{"formula": "trigonal Ag1 La1 O1 Se1", "sg": "P3m1", "xc": "MACE-MPA-0 (machine-learned potential)", "remark": "doubtful", "unit cell volume [Å³]": 95.86, "number of formula units Z": 1, "volume per atom [Å³]": 23.96}
{"formula": "inverse perovskite Sr3PbO", "xc": "SevenNet-l3i5 (machine-learned potential)", "unit cell volume (Z = 1) [Å³]": 142.3, "volume per atom [Å³]": 28.45}
{"formula": "2H-tungsten sulfide selenide", "xc": "rev-vdW-DF2", "volume of the conventional unit cell [Å³]": 115.4, "number of atoms in the cell": 6, "volume per atom [Å³]": 19.23}
{"formula": "CeN", "sg": "Fm-3m", "xc": "r2SCANh", "unit-cell volume [Å³]": 136.7, "number of formula units Z": 4}
{"formula": "Hf2Mn4Al3C3", "sg": "Cmcm", "xc": "r²SCAN", "cell volume [Å³]": 599.5, "number of formula units Z": 4, "volume per atom [Å³]": 12.49}
{"formula": "tetragonal Bi1 Te1 U1", "sg": "P4/nmm", "xc": "r²SCAN", "unit cell volume [Å³]": 186.9, "number of atoms in the cell": 6}
{"formula": "trigonal C1 Ge2 Se1 Te5", "sg": "P3m1", "xc": "rev-vdW-DF2", "unit cell volume (9 atoms) [Å³]": 227.2, "volume per atom [Å³]": 25.25}
{"formula": "C16H14Br2N2", "sg": "P21/c", "xc": "r2SCAN+rVV10", "volume of the conventional unit cell [Å³]": 707.9, "number of formula units Z": 2, "volume per atom [Å³]": 10.41}